First-principles data

Q: What does r2SCAN meta-GGA give for Ni2Zr3S6 (nickel zirconium sulfide) in #146?
A: The shear modulus μ is 50 GPa and the modulus of elasticity in tension is 126 GPa.

Q: What does DFT (PBEsol) give for B2 LuAu in Pm-3m (+3% biaxial strain in the (001) plane, other dimensions held)?
A: The phonon-limited basal-plane resistivity at room temperature is 23.30 μΩ-cm, the 300 K lattice-scattering resistivity along c is 24.41 μΩ-cm, the electron-phonon coupling strength λ is 0.548 and the mean free path le of conduction electrons at room temperature is 5.160 nm.

Task: estimate the r2SCAN meta-GGA result for the Ti-Pt-Al compound TiPtAl2 in #156 (remark: without LO-TO splitting).
Answer: highest optical phonon frequency at Γ 349 1/cm

Task: estimate the DFT (PBEsol) result for Cl1 N1 Sr2 in #166 (remark: without LO-TO splitting).
Answer: highest optical phonon frequency at Γ 388 1/cm

Task: estimate the r²SCAN, of the electrons alone result for Ge2 I2 Te1 in #160.
Answer: refr. index 3.390 and Δn 0.793

Task: estimate the TPSS result for Sc2InN3 (scandium indium nitride) in #139.
Answer: calculated minimum direct energy gap 0.581 eV

Task: estimate the BEEF-vdW result for CsLa2Te3 (cesium lanthanum telluride) in #160.
Answer: net magnetization 0.00 μB/atom

Q: What does MACE-MPA-0 (machine-learned potential) give for NbWGe4 in P4/mmm?
A: The formation energy per atom is -0.12 eV/atom.

Q: What does r²SCAN+rVV10 give for Br2 Cl2 Ti1 V1 in #13?
A: The net magnetization is 0.00 μB/atom.

Q: What does DFT-LDA give for diamond-cubic Ge in Fd-3m (at 1 GPa)?
A: The density of states within about 0.2 eV of the Fermi energy is 0.012 states/eV per atom.

Q: What does r2SCAN meta-GGA give for K1 O1 Te2 Ti2 in #123?
A: The volume is 23.8 Å³ per atom.

Task: estimate the DFT (PBEsol) result for TiSiC2 in R3m (+1.5% biaxial strain in the (0001) plane).
Answer: out-of-plane strain ε⊥ for the (0001) orientation -0.816 %

Task: estimate the r2SCAN meta-GGA result for Ge1 Nb1 Si3 W1 in #99 (remark: doubtful).
Answer: phonon-limited basal-plane resistivity at room temperature 13.56 μΩ-cm

Task: estimate the DFT (PBEsol) result for hexagonal close-packed Ti ((0001)-plane biaxial strain: -2.4%).
Answer: bulk resistivity × MFP, basal plane 13.53 10⁻¹⁶ Ω m², ρλ along the c-axis 9.373 10⁻¹⁶ Ω m², strain energy 12.56 meV per atom and mean in-plane stress (negative in compression) -5.044 GPa

Task: estimate the r²SCAN+rVV10 result for TlYSe2 (thallium yttrium selenide) in #166.
Answer: volumetric mass density 6.56 g cm⁻³, formation energy with respect to competing phases -57 meV per atom and cohesive energy 4.63 eV/atom
When TlYSe2 (monoclinic) is measured, the density is 6.34 g/cm³ (X-ray).

Task: estimate the DFT (PBE) result for the (100) surface of VNbO4 (vanadium niobium oxide) in #44 (8.0 Å thick layer).
Answer: maximum site-projected spin moment 1.699 μ_B

Task: estimate the DFT (PBEsol) result for Au2S in Pn-3m.
Answer: lowest zone-centre optic mode frequency (negative when imaginary) 16.76 1/cm

Q: What does HSE06+D3 give for Na2BiO2Cl in P-1?
A: The formation energy per atom is -1.58 eV/atom.

Task: estimate the DFT-LDA result for Be1 Cl1 H1 S1 in #9.
Answer: inverse absorption coefficient α⁻¹ at 30.4 nm from time-dependent density functional theory 293.6 nm, inverse absorption coefficient α⁻¹ at 58.4 nm from time-dependent density functional theory 13.5 nm, 30.4 nm reflectivity calculated with time-dependent DFT 0.28 %, 58.4 nm reflectivity calculated with time-dependent DFT 10.6 % and attenuation length at λ = 30.4 nm normalized to its value at λ = 58.4 nm 21.7

Q: What does HSE06@PBE give for a 2D form of Se1 Te1 W1 in #58 (2-layer stack)?
A: The calculated bandgap energy is 1.57 eV.

Q: What does r²SCAN+rVV10 give for FeVO4 (iron vanadium oxide) in #109?
A: The volumetric mass density is 4.79 g cm⁻³, the formation energy with respect to competing phases is 55 meV per atom and the cohesive energy is 5.67 eV/atom.
Experiment gives FeVO4 (P-1) a density of 3650 kg/m³.

Task: estimate the r2SCAN meta-GGA result for KLaAl2Si2 (potassium lanthanum aluminum silicide) in #164.
Answer: formation energy per atom -0.38 eV/atom

Q: What does DFT (PBEsol) give for L12-ordered CuPt3 (+2.4% [110]/[001] shear strain) (remark: doubtful)?
A: The ⟨vF⟩ is 4.027 10⁵ m/s.

Q: What does DFT (PBE) give for Tl2HgSnSe4 in I-42m?
A: The volume is 30.0 Å³ per atom.